First-principles data

GGA-PBEsol gives Ta2NbGe6 (space group No. 21) a cell volume V (Z = 2) of 285.2 Å³ and a volume per atom of 15.84 Å³.
HSE06+D3 gives BiSeCl (space group Pnma) a cell volume V of 300.8 Å³ and a number of formula units Z of 4.
GGA-PBE predicts that CdHgSe2 (space group No. 156) has a cell volume V of 121.4 Å³ and a number of formula units Z of 1.
GGA-PBEsol predicts that LaZn4 (space group I4/mmm) has a cell volume V of 183.7 Å³ and a number of formula units Z of 2.
MACE-MPA-0 (machine-learned potential) predicts that NbIr3Al2 (space group No. 123) has a cell volume V of 86.82 Å³ and a number of atoms in the cell of 6.
SevenNet-l3i5 (machine-learned potential) predicts that layered perovskite Sr2MoO4 (space group I4/mmm) has a cell volume V of 210.0 Å³, a number of formula units Z of 2 and a volume per atom of 15.00 Å³.
PET-MAD-S 1.6 (machine-learned potential) gives VNbN2 (space group Pmm2) a cell volume V of 39.11 Å³, a number of formula units Z of 1 and a volume per atom of 9.776 Å³.
r²SCAN predicts that IrOF4 (space group No. 2) has a cell volume V (Z = 4) of 348.2 Å³.
GGA-PBE gives YHg (space group No. 221) a cell volume V (2 atoms) of 51.76 Å³.
BEEF-vdW gives BaSrAu4 (space group No. 71) a cell volume V of 342.3 Å³, a number of formula units Z of 2 and a volume per atom of 28.53 Å³.
MS1 gives Zn8N4H3F (space group No. 21) a cell volume V (32 atoms) of 344.3 Å³ and a volume per atom of 10.76 Å³.
MACE-MPA-0 (machine-learned potential) predicts that AlRh2NiC (space group P4/mmm) has a cell volume V of 60.59 Å³, a number of formula units Z of 1 and a volume per atom of 12.12 Å³.
rev-vdW-DF2 predicts that Ta2PdSe6 (space group No. 12) has a cell volume V (Z = 2) of 399.3 Å³ and a volume per atom of 22.18 Å³.
r²SCAN predicts that CsK3Cl4 (space group No. 229) has a cell volume V of 472.6 Å³ and a number of formula units Z of 2.
GGA-PBEsol gives Al3InGa2P2Sb4 (space group No. 5) a cell volume V (Z = 2) of 637.7 Å³.
r²SCAN predicts that Au2PdInSn4 (space group P2/m) has a cell volume V (Z = 1) of 189.8 Å³.
r²SCAN predicts that LiHf2N3 (space group No. 164) has a cell volume V (Z = 1) of 68.67 Å³.
DFT-LDA gives TaNbAs2 (space group No. 7) a cell volume V of 134.6 Å³ and a number of formula units Z of 2.
WC predicts that Sr2HfZrO6 (space group No. 38) has a cell volume V of 279.6 Å³ and a number of formula units Z of 2.
MS-B86bl predicts that BaOsGeO6 (space group No. 149) has a cell volume V (Z = 1) of 134.2 Å³.
GGA-PBEsol gives PtSe (space group P42/m) a cell volume V (Z = 8) of 311.5 Å³.
r2SCAN+rVV10 predicts that CeBi2O4Se (space group No. 123) has a cell volume V (8 atoms) of 132.0 Å³.
r²SCAN predicts that wurtzite ZnO has a cell volume V of 47.09 Å³ and a number of formula units Z of 2.
r²SCAN predicts that MgAu8Al2 (space group No. 2) has a cell volume V of 191.5 Å³ and a number of atoms in the cell of 11.